* trigonal SiTe2(0001) on a hexagonal GaS(0001) substrate: r²SCAN+rVV10 shortest interatomic distance across the interface 3.73 Å, interface dipole potential -0.0260 eV
* cubic Cu(100) on an orthorhombic CoAsS(010) substrate, coincidence cell 3: r²SCAN+rVV10 shortest interatomic distance across the interface 2.16 Å, interface dipole potential -0.596 eV
* Cmcm BaPd(010) on R-3m BaSiF6(10-10): r²SCAN+rVV10 shortest interatomic distance across the interface 2.79 Å, interface dipole potential 0.10 eV
* hexagonal AuSn(10-10) on a trigonal MgBe2N2(10-11) substrate: r²SCAN+rVV10 shortest interatomic distance across the interface 2.46 Å, interface dipole potential 1.25 eV
* Pm-3m LaSn3(100) on P-31m PbSb2O6(10-12): r²SCAN+rVV10 shortest interatomic distance across the interface 2.11 Å, interface dipole potential -0.944 eV
* cubic LaB6(111) on an orthorhombic Tl2BeF4(100) substrate: r²SCAN+rVV10 shortest interatomic distance across the interface 2.37 Å, interface dipole potential 0.473 eV
* P-6m2 TaN(10-10) on P3121 Te(10-10): r²SCAN+rVV10 shortest interatomic distance across the interface 2.70 Å, interface dipole potential 0.60 eV
* cubic ScPd3(100) on a tetragonal Na3PaF8(001) substrate: r²SCAN+rVV10 shortest interatomic distance across the interface 2.02 Å, interface dipole potential 3.14 eV
* tetragonal Pt2Si(101) on a monoclinic AlNbO4(001) substrate, coincidence cell 2: r²SCAN+rVV10 shortest interatomic distance across the interface 2.34 Å, interface dipole potential 0.541 eV
* tetragonal IrO2(100) on an orthorhombic P(010) substrate: r²SCAN+rVV10 shortest interatomic distance across the interface 1.59 Å, interface dipole potential 2.06 eV
* hexagonal TaS2(0001) on an orthorhombic LaYO3(100) substrate: r²SCAN+rVV10 shortest interatomic distance across the interface 1.61 Å, interface dipole potential 2.09 eV
* P63/mmc Ru(0001) on R-3c NaNO3(0001), fit 2: r²SCAN+rVV10 shortest interatomic distance across the interface 2.01 Å, interface dipole potential 0.509 eV
* P21/m MoTe2(001) on F-43m InAs(110): r²SCAN+rVV10 shortest interatomic distance across the interface 3.57 Å, interface dipole potential -0.06 eV
* Pm-3m Pd3Sn(100) on F-43m AlSb(100): r²SCAN+rVV10 shortest interatomic distance across the interface 2.40 Å, interface dipole potential -0.384 eV
* hexagonal SrAg5(10-10) on a tetragonal TaP(001) substrate: r²SCAN+rVV10 shortest interatomic distance across the interface 2.59 Å, work function difference (SrAg5 minus TaP) -0.376 eV
* tetragonal MgGeAs2(001) on an orthorhombic Ba2In2O5(100) substrate: r²SCAN+rVV10 shortest interatomic distance across the interface 1.79 Å